Simulation summary

At the PBEsol level, TiCo5 (Cmmm) (compare: mixture) shows a V_0 (PBEsol) of 10.93 Å³ per atom, an E_f (PBEsol) of -0.168 eV atom⁻¹ and a largest magnetic moment on any atom in GGA-PBEsol of 1.36 Bohr magnetons.